DFT results

When cubic Cu₂Mg₃S₄ (space group P-43m) is calculated with r2SCAN, the net magnetic moment is 0.00 μB/formula unit.
When cubic TlMnCl₃ is calculated with SCAN, the M_tot is 0.00 μB per formula unit.
We ran r2SCAN+rVV10 on diaspore-type GaO(OH) and found that its total magnetic moment is 0.00 μB/formula unit.
We ran PBE on cubic Zr₄TiRu₆As₆ (space group Im-3m) and found that its magnetic moment per formula unit is 0.00 μB.
When cubic Li₂RhBi (space group F-43m) is calculated with PBEsol, the magnetic moment per formula unit is 0.00 μB.
We ran r2SCAN on monoclinic KNaV₂O₆ (space group C2) and found that its magnetic moment is 0.00 μB per formula unit.
We ran r2SCAN on LiHg2InTe4 (space group I-4) and found that its total spin moment per formula unit is 0.00 μB.
We ran PBE on trigonal MgNi₁₁H₆ (space group P31m) and found that its total spin moment is 0.00 μB/formula unit.
We ran PBEsol on tetragonal LaMn₂Si₂ (space group I4/mmm) (remark: the magnetic order is undecided) and found that its total magnetic moment is 0.00 μB per formula unit.
We ran rVV10 on orthorhombic ZnMnO₂F₂ (space group Cmmm) (remark: another spin order may be lower) and found that its magnetic moment per formula unit is 3.0 μB.
We ran r2SCAN+rVV10 on orthorhombic Nd₂NCl₃ (space group Pbcn) (remark: 4f moments left out) and found that its net moment per formula unit is 0.00 μB.
We ran r2SCAN on rock salt ZnS (space group Fm-3m) and found that its total spin moment is 0.00 μB/formula unit.